[DFT-r2SCAN] rhombohedral SSe5Sn7Te (space group R3m): unit cell volume (hexagonal axes) = 1182 Å³, number of atoms in the cell = 42
[PET-MAD-S 1.6 (machine-learned potential)] beta-silicon nitride (space group P63/m): unit cell volume = 145.5 Å³, number of formula units Z = 2
[PET-OMAD-S (machine-learned potential)] orthorhombic RuV3 (space group Cmcm): conventional cell volume = 206.6 Å³, number of formula units Z = 4, volume per atom = 12.91 Å³
[SevenNet-l3i5 (machine-learned potential)] orthorhombic AlAs3Ga2 (space group Imm2): cell volume (12 atoms) = 285.8 Å³